Computed values

Task: estimate the PBE+D3(BJ) result for Cd2SeTe (space group R3m, No. 160).
Answer: cell volume V (hexagonal axes) 383.8 Å³ and number of formula units Z 3

Task: estimate the r²SCAN result for CoGeAs (space group P21/c).
Answer: cell volume V (12 atoms) 181.0 Å³ and volume per atom 15.08 Å³

Q: What does PET-MAD-S 1.6 (machine-learned potential) give for FrRb2VTe4 (space group I-42m, No. 121)?
A: The cell volume V is 718.7 Å³ and the number of atoms in the cell is 16.

Q: What does r²SCAN give for GdIn3Ga8ClF35 (space group P1)?
A: The cell volume V is 629.8 Å³ and the number of formula units Z is 1.

Q: What does rigid-ion Morse (force field) give for CuAlO2 (space group Pna21) (remark: doubtful: it relaxed to a cell whose proportions differ from the given one's by over 8%)?
A: The cell volume V is 148.0 Å³, the number of atoms in the cell is 16 and the volume per atom is 9.249 Å³.

Task: estimate the MACE-MPA-0 (machine-learned potential) result for ZrPt (space group Pm-3m, No. 221).
Answer: cell volume V 37.99 Å³, number of formula units Z 1 and volume per atom 19.00 Å³

Task: estimate the r2SCAN+SOC result for ScTa2Ga4 (space group I4/mmm, No. 139).
Answer: cell volume V 239.3 Å³ and number of formula units Z 2

Task: estimate the r2SCAN+U result for K6NiSi2O8 (space group P-1, No. 2).
Answer: cell volume V 284.8 Å³ and number of atoms in the cell 17

Task: estimate the r²SCAN result for Zr3N (space group R-3c, No. 167).
Answer: cell volume V (hexagonal axes) 438.0 Å³ and number of atoms in the cell 24

Q: What does PET-OMat-S (machine-learned potential) give for LaYFe2O6 (space group P4/mmm, No. 123)?
A: The cell volume V is 119.9 Å³ and the number of atoms in the cell is 10.

Task: estimate the r²SCAN result for Ca2AuP (space group Fm-3m).
Answer: cell volume V (Z = 4) 361.8 Å³ and volume per atom 22.61 Å³

Q: What does r²SCAN give for RuNiCuAl3 (space group P4mm)?
A: The cell volume V (6 atoms) is 76.22 Å³ and the volume per atom is 12.70 Å³.

Task: estimate the r²SCAN result for NpIr2Ge2 (space group C2/m, No. 12).
Answer: cell volume V 193.7 Å³ and number of formula units Z 2

Task: estimate the HSE06 result for Ta4MoC4 (space group I4/m).
Answer: cell volume V (Z = 2) 211.8 Å³ and volume per atom 11.77 Å³

Task: estimate the MACE-MPA-0 (machine-learned potential) result for Mn3Co3Sn2 (space group P-4m2, No. 115).
Answer: cell volume V (Z = 1) 112.2 Å³

Q: What does PET-OMat-S (machine-learned potential) give for In2GeGa2Te5 (space group R3m, No. 160)?
A: The cell volume V (hexagonal axes) is 852.0 Å³, the number of formula units Z is 3 and the volume per atom is 28.40 Å³.